crystal; symmetry; functional; result
RbLi2P; Pmmn; DFT (r2SCAN); "EFG tensor eigenvalue Vzz for Rb -4.17 ×10²¹ V/m²; asymmetry parameter η of the Rb EFG tensor 0.20; magnitude of the Rb quadrupole coupling constant 13.4 MHz; highest zero-field quadrupole resonance frequency of the Rb nuclei 6.77 MHz; EFG tensor eigenvalue Vzz for Li 0.34 ×10²¹ V/m²; asymmetry parameter η of the Li EFG tensor 0.01"
KNa3WO5; C2/m; DFT (r2SCAN); "EFG tensor eigenvalue Vzz for K -1.25 ×10²¹ V/m²; asymmetry parameter η of the K EFG tensor 0.94; magnitude of the K quadrupole coupling constant 1.82 MHz; highest zero-field quadrupole resonance frequency of the K nuclei 1.03 MHz; EFG tensor eigenvalue Vzz for W -35.7 ×10²¹ V/m²; asymmetry parameter η of the W EFG tensor 0.09"